Computed values

[r2SCAN meta-GGA] As2Ba3Sb (P-62m): cell volume V = 466.5 Å³, number of atoms in the cell = 12
[BLYP] Hf2RhV3 (R-3m): cell volume V (hexagonal axes) = 304.0 Å³, number of atoms in the cell = 18
[PET-OMat-S+D3(BJ) (machine-learned potential)] AlB7N8 (Imm2): cell volume V = 298.0 Å³, number of formula units Z = 2, volume per atom = 9.314 Å³
[PET-MAD-S 1.6 (machine-learned potential)] HfTa2Nb2C5 (R-3m): cell volume V (hexagonal axes) = 342.3 Å³, number of formula units Z = 3
[r2SCAN meta-GGA] NiIrPt2 (Cmmm): cell volume V (8 atoms) = 112.7 Å³, volume per atom = 14.09 Å³
[DFT (PBEsol)] Na5Cd2As3 (I4/mmm): cell volume V (20 atoms) = 466.0 Å³, volume per atom = 23.30 Å³
[r2SCAN meta-GGA] HfSb2Y2Zr (P-4m2): cell volume V = 151.7 Å³, number of formula units Z = 1
[EAM (force field)] ZrCoNi6 (P4/mmm): cell volume V = 94.33 Å³, number of atoms in the cell = 8
[HSE06 hybrid DFT] In2OTe2 (I41md): cell volume V = 796.5 Å³, number of formula units Z = 4, volume per atom = 39.82 Å³
[DFT (PBE)] AuGeLa (P63mc): cell volume V = 144.5 Å³, number of formula units Z = 2
[DFT (PBEsol)] Li2Cu2TiS4 (I-42m): cell volume V (Z = 2) = 332.1 Å³
[r2SCAN meta-GGA] GaMgO4Sc (R3m): cell volume V (hexagonal axes, 21 atoms) = 235.6 Å³
[r2SCAN meta-GGA] C2CdGaZr4 (P-6m2): cell volume V (Z = 1) = 141.6 Å³
[r2SCAN+U] NiO5SrY2 (Pnma): cell volume V (Z = 4) = 486.0 Å³, volume per atom = 13.50 Å³
[r2SCAN meta-GGA] AlGaIr2MgNiZr3 (Pm): cell volume V = 154.5 Å³, number of formula units Z = 1, volume per atom = 17.16 Å³
[PET-OMAD-S (machine-learned potential)] BiLi2O4Sb (Pmma): cell volume V = 209.3 Å³, number of atoms in the cell = 16